First-principles data

YScIn2O6 (R3) was studied in r²SCAN, where its volume of the conventional unit cell (hexagonal axes) equals 388.2 Å³, its number of atoms in the cell equals 30 and its volume per atom equals 12.94 Å³.
Within r²SCAN, InZr₂N MAX phase is found to have a volume of the conventional unit cell of 139.8 Å³, a number of atoms in the cell of 8 and a volume per atom of 17.47 Å³.
Within r²SCAN, SnTa₈Ti (R3m) is found to have a volume of the conventional unit cell (hexagonal axes, 30 atoms) of 545.1 Å³.
sulvanite (VCu₃S₄) was studied in r²SCAN, where its volume of the conventional unit cell (8 atoms) equals 155.3 Å³.